First-principles data

- Ag6PtF12 in R-3: DFT-r2SCAN mean vibrational frequency 197 cm⁻¹, θD (from mean phonon frequency) 378 K, largest phonon band gap 159 cm⁻¹, vibrational energy at 0 K 36.6 meV/atom, cv at 298 K 0.400 J/(g K)
- LiCu2VSe2S2 in P2: DFT-r2SCAN (remark: doubtful) electron band mass 2.83 mₑ
- Zr3MnN in Cmcm: DFT-r2SCAN average Bader volume per Zr atom 16.6 Å3, average Bader volume per Mn atom 24.1 Å3, average Bader volume per N atom 12.4 Å3
- K6InP3 in P1: r2SCAN+rVV10 theoretical smallest direct band-gap energy Eg,dir 1.21 eV
- TiCoNiZn in F-43m: DFT-r2SCAN nearest-neighbour Co–Zn distance 2.52 Å, nearest-neighbour Ti–Co distance 2.52 Å, nearest-neighbour Ti–Ni distance 2.52 Å
- Ag2ZnSnS2Se2 in Fmm2: PET-OMat-S (machine-learned potential) Voigt–Reuss–Hill shear modulus 16.95 GPa, Hill-averaged Young's modulus 45.70 GPa, Poisson's ratio (Voigt–Reuss–Hill average) 0.348, vL (polycrystal) 3.777 km/s, polycrystalline transverse sound velocity 1.823 km/s, Debye temperature ΘD from the average sound velocity 207.8 K
- Al4SbSiTe3 in P3m1: r2SCAN+D4 volume per atom 29.8 Å³ per atom
- La3CuGeSe7 in P63, La vacancy: DFT-HSE06 (1+/2−) charge transition level above the VBM 0.61 eV, (1+/2−) charge transition level below the CBM 1.54 eV, (2−/3−) charge transition level above the VBM 0.91 eV, (2−/3−) charge transition level below the CBM 1.24 eV
- HfAg2Zn3 in P4/mmm: DFT-r2SCAN optical absorption per unit volume of a small spherical particle in water between 400 and 700 nm 24 μm²/μm³, optical absorption per unit volume of a small spherical particle in water between 700 and 1350 nm 2.9 μm²/μm³
- CsRb2I3Br6 in C2/m: DFT-HSE06 (remark: doubtful) direction-averaged hole mass mh (harmonic mean) 1.510 mₑ
- KNa2BN2 in I4/mmm: DFT-r2SCAN maximum polar-mode LO frequency ωLO 1766 cm⁻¹
- iron monoaluminide (FeAl) in P4/mmm, single scandium impurity atom: DFT-r2SCAN (remark: it replaces Fe) solution energy at the solubility limit 2.04 eV, misfit volume ΔV 13.5 Å³ per solute atom, impurity moment μ_imp 0.2 μ_B